Simulation summary

Ca4RhCu (C2/c) / r2SCAN meta-GGA / Rh 4d orbital occupancy per atom 9.0 / centre of gravity of the occupied Rh 4d states with respect to the Fermi energy -1.93 eV / Cu 3d orbital occupancy per atom 9.9 / centre of gravity of the occupied Cu 3d states with respect to the Fermi energy -2.87 eV
orthorhombic Na₇NbP₄ (Pmn2₁) / r2SCAN meta-GGA / V/N 22.2 Å³/atom
Cd2GeSiAs4 (I-4) / r²SCAN+rVV10 / dE_g/dP 93.7 meV/GPa / calculated V(dE_g/dV) -6.31 eV / calculated volume deformation potential of the minimum direct band gap -6.31 eV / bulk modulus 67.3 GPa
trigonal CaCr(PO₄)₂ (P3̄) / r²SCAN+U / in-plane (ab) hole effective mass 3.4 m0 / hole effective mass along c 7.8 m0
YTaPt6 (P4/mmm) / r2SCAN meta-GGA / single-crystal elastic constant C11 340 GPa / single-crystal elastic constant C12 170 GPa / single-crystal elastic constant C13 167 GPa / single-crystal elastic constant C33 333 GPa / single-crystal elastic constant C44 112 GPa / single-crystal elastic constant C66 123 GPa
antiperovskite Co₃ZnN / r2SCAN meta-GGA / V/N 10.3 Å³/atom
InAs₁₋ₓPₓ (x = 0.125)/AlₓGa₁₋ₓSb (x = 0.5625) heterostructure, coherently strained to (001)-oriented Al₀.₅₆₂₅Ga₀.₄₃₇₅Sb / HSE06+SOC / conduction band offset of Al₀.₅₆₂₅Ga₀.₄₃₇₅Sb with respect to InAs₀.₈₇₅P₀.₁₂₅ 1.274 eV / valence band offset of InAs₀.₈₇₅P₀.₁₂₅ with respect to Al₀.₅₆₂₅Ga₀.₄₃₇₅Sb -0.329 eV / calculated band gap E_g of InAs₀.₈₇₅P₀.₁₂₅ 0.294 eV / calculated band gap E_g of Al₀.₅₆₂₅Ga₀.₄₃₇₅Sb 1.239 eV
bixbyite lutetia, O-site vacancy (VO) / HSE06 hybrid DFT / emission linewidth at 300 K for hole capture by the +1 charge state 0.60 eV
La14MgBi (P4/mmm) / r2SCAN meta-GGA / E_form -0.16 eV/atom
Y6Pt2N (P21/c) / r2SCAN meta-GGA / density of states at the Fermi energy including spin-orbit interaction 0.96 per eV per atom / SOC-corrected cohesive energy 5.47 eV/atom
Co₂FeAl₀.₅Si₀.₅ (Fm3̄m), random substitutional alloy / r2SCAN meta-GGA / E_form -0.43 eV/atom
tetragonal KAgO (I4/mmm) / GW (G0W0 from r²SCAN) / calculated direct gap E_g^dir 3.58 eV / Z(VBM) 0.71 / quasiparticle weight at the conduction band minimum 0.80 / calculated band gap including spin-orbit coupling 3.32 eV / calculated direct gap E_g,dir with spin-orbit coupling included 3.55 eV
tetragonal Ca₂Pt₄ZnSi₃ (P4̄m2), neutral Pt-site vacancy (VPt) (site 2 of 3), 40-atom cell / r2SCAN meta-GGA / mean radial shift ⟨Δr⟩ of the defect's first neighbours (negative if inward) -0.040 angstrom / largest atomic shift in the host crystal 0.093 angstrom
CuAl (112̄)/LaPb₃ (110) interface / r²SCAN+rVV10 / ideal work of separation (W_sep) 1.96 J/m^2 / shortest interatomic distance across the interface 2.65 angstrom
tetragonal BaY₂Zn₃ (P4/mmm) / r2SCAN meta-GGA / average Bader volume of Ba 29.4 Å^3 / average Bader volume of Y 18.0 Å^3 / average Bader volume of Zn 29.5 Å^3
CaNiAg (Imma) / r2SCAN meta-GGA / bare conduction-electron plasma energy E_p 3.81 eV / lowest principal unscreened plasma frequency 3.75 eV / energy of the lowest plasmon mode 9.41 eV / localised surface plasmon Q factor (−ε_1/ε_2) for 633 nm light 0.22 / solar absorptance of an opaque sample 36 % / light transmittance τ_v of a 10 nm layer 26 %
tetragonal K₂AlH₅ (P4/mmm) / PET-MAD-S 1.6+D3(BJ) (machine-learned potential) / softest optical mode frequency at q = 0 (negative if unstable) 110.0 cm^-1
orthorhombic BaP₁₀ (Cmc2₁) / r2SCAN meta-GGA / effective electron mass in the c direction 1.1 m0 / electron effective mass along [100] 1.2 m0 / b-axis electron effective mass 2.3 m0
monoclinic Na₂CrF₄ (P2₁/c) / r²SCAN+U / high-frequency edge of the phonon DOS 548 cm^-1 / highest zone-center longitudinal optical phonon frequency 548 cm^-1 / phonon band center 239 cm^-1 / Debye characteristic temperature from the first moment of the phonon spectrum 459 K / width of the largest phonon bandgap 36 cm^-1 / ZPE 44.5 meV per atom
LaYPdCu (F-43m) / r2SCAN meta-GGA / density of states at the Fermi energy 0.75 per eV per atom
Hf2CSb (R-3m) / r2SCAN meta-GGA / color coordinate L* 77 / a* -4 / yellowness (b*) 9 / CIE 1976 a,b chroma 10
hexagonal CaMnGe₃ (P6₃/mmc) / r2SCAN meta-GGA / density of states at the Fermi energy 0.23 per eV per atom
triclinic C₂₆H₁₆N₈O₂ (P1̄) / r²SCAN+rVV10 / energy separation ΔE to the next valence band 0.04 eV
monoclinic AcSbS₃ (P2₁/m) / r²SCAN+rVV10 / Ac 6d orbital occupancy per atom 1.7 / Ac 5f orbital occupancy per atom 0.5 / DOS-weighted average of E − E_VBM over occupied Ac 5f states -2.78 eV / Sb 5s orbital occupancy per atom 1.6 / DOS-weighted average of E − E_VBM over occupied Sb 5s states -8.52 eV / Sb 5p orbital occupancy per atom 2.5
cubic Ti₃TaN (Pm3̄m), substitutional S on the N site (SN), 1 in 8 / r²SCAN+SOC / substitution energy E_sub 2.01 eV
cubic ThCoSb (F4̄3m) / r²SCAN+SOC / SOC-induced valence-band spin splitting 320 meV / conduction band spin-splitting energy 0.00 meV
YZr3Rh3PtSb4 (R3m) / r²SCAN with independent particles and HSE06's gap, at long wavelengths / Δn(ω→0) in the IPA 0.015 / independent-particle refractive index in the long-wavelength limit 3.83
trigonal TiMo₂Se₄S₂ (P3m1) / r²SCAN+rVV10 / Ti 3d projected DOS at the Fermi level (states/eV per Ti atom) 1.15 / Mo 4d projected DOS at the Fermi level (states/eV per Mo atom) 0.068 / Se 4p projected DOS at the Fermi level (states/eV per Se atom) 0.019 / S 3p projected DOS at the Fermi level (states/eV per S atom) 0.10
xenotime-type scandium arsenate, substitutional Mg on the Sc site (MgSc) / r²SCAN with HSE06 band edges / N_unpaired (q = +2) 1 / N_unpaired (q = +1) 0.00 / N_unpaired (q = 0) 1 / N_unpaired (q = -1) 0.00
orthorhombic Ti₂VRh₅ (Pbam) / r2SCAN meta-GGA / bulk modulus B_0 236 GPa
alpha-sodium monouranate / r2SCAN meta-GGA / electron DOS effective mass 18 m0 / N_c at 300 K 1.9e+21 cm^-3 / energy separation to the next conduction band 0.00 eV / hole effective mass 3.6 m0 / density of states effective mass of holes 3.7 m0 / VB effective density of states at 300 K 1.8e+20 cm^-3
Y2Co2Cu (Immm), (101) surface, ending in Cu over Y and, on the other side, ending in Y over 2 Co / r2SCAN meta-GGA / mean E_surf 1.54 J/m^2 / mean tensile surface stress τ (in-plane average) 2.2 N/m